When rhombohedral potassium ruthenium fluoride (KRuF6) (R-3m) is calculated with r2SCAN+rVV10, the magnetic moment per formula unit is 0.00 μB.

When Li2MgMnBr6 (R3) is calculated with r2SCAN+U, the total spin moment per formula unit is 0.00 μB.

When CsCaLuF6 (F-43m) is calculated with DFT (r2SCAN), the magnetic moment is 0.00 μB per formula unit.

When monoclinic Li2Fe(SO4)2 (C2) is calculated with DFT (r2SCAN), the net moment per formula unit is 0.00 μB.

When monoclinic Na4EuSi2Po6 (C2) is calculated with r2SCAN+rVV10, the magnetic moment per formula unit is 7.00 μB.

When Li4Al3NbO8 (P63/mmc) is calculated with DFT (r2SCAN), the net moment per formula unit is 0.00 μB.

We ran hybrid DFT (HSE06) on tetragonal copper mercury gallium sulfide (CuHg2GaS4) (I-4) and found that its magnetic moment is 0.00 μB per formula unit.

We ran r2SCAN+rVV10 on monoclinic rubidium radium tin arsenide (Rb4Ra2SnAs4) (Cc) and found that its magnetic moment per formula unit is 0.00 μB.

We ran vdW-DF-cx+U on rhombohedral cobalt zirconium oxide (CoZrO3) (R-3) (remark: another spin order may be lower) and found that its total magnetization per formula unit is 3.0 μ_B.

We ran DFT (r2SCAN) on cubic thorium rhodium antimonide (ThRhSb) (F-43m) and found that its net magnetic moment is 0.00 μB/formula unit.

When trigonal indium gallium vanadium oxide (InGaV2O8) (P-3m1) is calculated with PBE+U, the total magnetization per formula unit is 0.00 μ_B.

We ran r2SCAN+rVV10 on monoclinic zirconium tin sulfide (ZrSn2S6) (C2/m) and found that its total spin moment per formula unit is 0.00 μB.

We ran DFT (r2SCAN) on tetragonal europium palladium oxide (EuPdO2) (P4/mmm) and found that its magnetic moment per formula unit is 6.53 μB.

We ran DFT (r2SCAN) on trigonal tantalum nitride (Ta5N3) (P321) and found that its total spin moment per formula unit is 0.00 μB.

When hexagonal manganese selenide (MnSe) (P63/mmc) is calculated with DFT (r2SCAN) (remark: not the ground state; doubtful: it relaxed to a cell whose proportions differ from the given one's by over 8%), the total spin moment is 4.99 μB per formula unit.

We ran DFT (r2SCAN) on orthorhombic gadolinium scandium sulfide (GdScS3) (Pnma) (remark: the magnetic order is undecided) and found that its magnetic moment is 0.00 μB per formula unit.

When tetragonal lanthanum gold oxide (LaAuO) (P4/nmm) is calculated with DFT (PBE), the magnetic moment per formula unit is 0.00 μB.

We ran r2SCAN+rVV10 on rhombohedral cesium calcium phosphide (CsCaP) (R-3m) and found that its total spin moment is 0.00 μB per formula unit.

When hexagonal Ca3Mg3CuTl2 intermetallic (P-62m) is calculated with DFT (r2SCAN), the magnetic moment is 0.00 μB/formula unit.

When tetragonal K2TeBr2F4 (I4/mmm) is calculated with DFT (r2SCAN), the magnetic moment is 0.00 μB per formula unit.

When orthorhombic manganese nickel palladium germanide (Mn2NiPd3Ge3) (Amm2) is calculated with AM05 (remark: another spin order may be lower), the net moment is 6.63 μB/formula unit.

When rhombohedral plutonium oxide (Pu7O12) (R-3) is calculated with r2SCAN+U, the magnetic moment is 32.00 μB/formula unit.

We ran r2SCANh on orthorhombic Zn2TeS (Pna21) and found that its magnetic moment is 0.00 μB/formula unit.

We ran r2SCAN+rVV10 on tetragonal magnesium titanium nitride (MgTiN2) (I-42d) and found that its net magnetic moment is 0.00 μB per formula unit.

We ran r2SCAN+rVV10 on cubic mercury iron aluminum oxide (HgFeAl4O8) (F-43m) (remark: another spin order may be lower) and found that its magnetic moment per formula unit is 4.01 μB.

When monoclinic Ti4SnGe6TcF32 (Cm) is calculated with r2SCAN+rVV10 (remark: the magnetic order is undecided), the total magnetic moment is 5.00 μB/formula unit.

When ZnNi2O4 (Fd-3m) is calculated with DFT (r2SCAN), the magnetic moment is 2.00 μB per formula unit.

We ran DFT (r2SCAN) on orthorhombic nickel germanide (Ni5Ge2) (Cmmm) and found that its magnetic moment is 0.00 μB/formula unit.

When cubic BaSrCrTaO6 (F-43m) is calculated with mTASK (remark: not the ground state), the net moment is 3.00 μB/formula unit.

When SnIF (Pnma) is calculated with r2SCAN+rVV10, the total magnetic moment per formula unit is 0.00 μB.

We ran DFT (PBE) on monoclinic potassium terbium fluoride (K3TbF6) (P21/c) (remark: 4f moments left out) and found that its total magnetic moment per formula unit is 0.00 μB.

We ran optB86b-vdW on LaCoNiAs2 (I-4m2) (remark: other calculations of this phase find no net moment) and found that its net moment per formula unit is 0.63 μB.